Calculated properties

r2SCAN + spin-orbit coupling run on tetragonal AgInTe2 (I-42d) finished: spin-orbit split-off energy = 0.65 eV, spin-orbit-induced spin splitting in the valence band = 2 meV, linear spin-splitting coefficient for holes = 0.23 eV Å, conduction-band spin splitting Δc = 0.00 meV
r2SCAN + spin-orbit coupling run on tetragonal ordered Mg0.5Zn0.5S (P-4m2) finished: spin-orbit split-off energy = 0.066 eV, spin-orbit-induced spin splitting in the valence band = 0.00 meV, conduction-band spin splitting Δc = 0.00 meV
r2SCAN + spin-orbit coupling run on YAlF6 (Fm-3m) finished: spin-orbit split-off energy = 0.033 eV, spin-orbit-induced spin splitting in the valence band = 0.00 meV, linear spin-splitting coefficient for holes = 0.00 eV Å, conduction-band spin splitting Δc = 0.00 meV, conduction-band spin-splitting constant α = 0.00 eV Å
r2SCAN + spin-orbit coupling run on LiAgHgI4 (I-4) finished: spin-orbit split-off energy = 0.75 eV, spin-orbit-induced spin splitting in the valence band = 0.00 meV, conduction-band spin splitting Δc = 0.00 meV, conduction-band spin-splitting constant α = 0.12 eV Å
r2SCAN + spin-orbit coupling run on elpasolite Cs2KAlF6 finished: spin-orbit split-off energy = 0.032 eV, spin-orbit-induced spin splitting in the valence band = 0.00 meV, linear spin-splitting coefficient for holes = 0.00 eV Å, conduction-band spin splitting Δc = 0.00 meV, conduction-band spin-splitting constant α = 0.00 eV Å
r2SCAN + spin-orbit coupling run on SrLa2S2F4 (I4/mmm) finished: spin-orbit split-off energy = 0.14 eV, spin-orbit-induced spin splitting in the valence band = 0.00 meV, linear spin-splitting coefficient for holes = 0.00 eV Å, conduction-band spin splitting Δc = 0.00 meV, conduction-band spin-splitting constant α = 0.00 eV Å
r2SCAN + spin-orbit coupling run on cubic TiCoOsAl (F-43m) finished: spin-orbit split-off energy = 0.19 eV, spin-orbit-induced spin splitting in the valence band = 17 meV, conduction-band spin splitting Δc = 0.00 meV, conduction-band spin-splitting constant α = 0.09 eV Å
r2SCAN + spin-orbit coupling run on trigonal CaMg2S3 (P-3m1) finished: spin-orbit split-off energy = 0.090 eV, spin-orbit-induced spin splitting in the valence band = 0.00 meV, linear spin-splitting coefficient for holes = 0.00 eV Å, conduction-band spin splitting Δc = 0.00 meV, conduction-band spin-splitting constant α = 0.00 eV Å
r2SCAN + spin-orbit coupling run on cubic Cd3BeSe4 (P-43m) finished: spin-orbit split-off energy = 0.36 eV, spin-orbit-induced spin splitting in the valence band = 0.00 meV, conduction-band spin splitting Δc = 0.00 meV